* RbBi2Br7 in P-1: r2SCAN+rVV10 constant-volume specific heat capacity at 298 K 0.230 J g⁻¹ K⁻¹
* Gd4B3C4 in P2/m: r2SCAN ρ_calc 7.43 g/cm^3
* AlGaZnTeSe3 in P1: r2SCAN and r2SCAN+rVV10 ωLO,max 378 1/cm
* ZnRhMg2Sr in P4/mmm: r2SCAN volume-normalized absorption cross section of a small nanosphere in water (400–700 nm) 20 μm²/μm³, volume-normalized absorption cross section of a small nanosphere in water (700–1350 nm) 14 μm²/μm³
* MgRb6Br8 in Fm-3m: r2SCAN+rVV10 convex hull distance ΔE_hull 37 meV atom⁻¹, cohesive energy per atom 3.15 eV atom⁻¹, ρ_calc 3.20 g/cm^3
* Sn2TiY3N2 in P3m1: PET-OMat-S (machine-learned potential) incompressibility 96 GPa
* VRb2TeSe2 in C2/m: r2SCAN+rVV10 volume 35 Å³/atom
* Rb2AgInAs2 in Ibam: r2SCAN+rVV10 heat of formation -0.5 eV atom⁻¹
* Au7Pd2 in P-31m: r2SCAN mean Bader charge on palladium atoms 0.06 e, mean Bader charge on gold atoms -0.02 e
* Mn2Fe3Al3 in Immm: r2SCAN largest spin magnetic moment in an atom-centered sphere 3.37 μB
* MoO3 in P6/mmm: r2SCAN band gap pressure coefficient 4.4 meV/GPa, calculated dE_g/d ln V -0.77 eV, calculated hydrostatic deformation potential of the lowest direct gap (dE/d ln V) -1.82 eV, bulk modulus of elasticity 176 GPa
* In3Pd12Sb in P4/mmm: r2SCAN Fermi-level density of states 0.60 per eV per atom
* Ag2HgGeS4 in Pc: HSE06 with spin–orbit coupling S (undoped, highest-σ direction, 900 K) -701 μV K⁻¹, undoped Seebeck coefficient along the second-best conducting direction at 900 K -674 μV K⁻¹, intrinsic Seebeck coefficient along the least conductive principal axis at 900 K -693 μV K⁻¹
* SnMnS2 in R-3m: r2SCAN volume 21 Å³/atom
* SrBaTe2 in R3m: HSE06 calculated maximum gap around the Fermi energy 2.514 eV, calculated ε(lowest unoccupied) − ε(highest occupied) 2.514 eV
* VMo3S7Se in P3m1: rVV10 stiffness matrix element C13 13.34 GPa, stiffness matrix element C33 55.16 GPa, stiffness matrix element C44 12.21 GPa, highest spin moment of any atom 0.790 μB, Hill-averaged Poisson ratio 0.252
* Er3TbBr6 in P2/m: r2SCAN+rVV10 volume 29 Å³/atom
* CuV3 in Cmmm: r2SCAN ωp (E ∥ a) 5.7 eV, plasma energy ħω_p in the b direction 5.5 eV, ħω_p,c 4.5 eV
* CoCa2O3 in Immm, on the lattice of Ca2MnO3: WC electronic density of states near the Fermi level (within about 0.4 eV) 0.624 states/eV per atom, highest spin moment of any atom 2.487 μB
* CaP2N4 in Cc: r2SCAN incompressibility 121 GPa
* RuCu3Al4 in Cmmm: PBEsol heat of formation -0.4 eV atom⁻¹
* NiCe2O2Se2 in P-4m2: r2SCAN CIELAB lightness 53, CIELAB a* 8, yellowness (b*) 4, colour coordinate C* (CIELAB) 9
* C5H6LiN3O3 in P21/c: r2SCAN+rVV10 modulus of rigidity (G) 13.1 GPa, Young's modulus E 33.5 GPa, negative ratio of transverse to axial strain 0.28, ρ_calc 1.76 g/cm^3, bulk modulus of elasticity 21.9 GPa, universal anisotropy index A^U 2.6
* L12 CuPd3: r2SCAN EFG tensor eigenvalue Vzz for Pd 1.29 ×10²¹ V/m², electric field gradient asymmetry η at the palladium nucleus 0.00, absolute value of the nuclear quadrupole coupling constant of palladium 20.6 MHz, highest ν_NQR(Pd) 6.18 MHz, EFG tensor eigenvalue Vzz for Cu 0.00 ×10²¹ V/m²